| formula | space group | method | result |
|---|---|---|---|
| MgAg6Al2 | P42/mnm | r2SCAN | electrons per atom (filled shells, Ag 4d) 9.8; band centre from the Fermi level (filled shells, Ag 4d) -5.45 eV; electrons per atom (filled shells, Al 3p) 2.9; band centre from the Fermi level (filled shells, Al 3p) -3.35 eV |
| Ba13Au2 | P-1 | r2SCAN | electrons per atom (filled shells, Ba 5p) 6.0; band centre from the valence band top (filled shells, Ba 5p) -14.79 eV; electrons per atom (filled shells, Au 5d) 9.8; band centre from the valence band top (filled shells, Au 5d) -4.90 eV |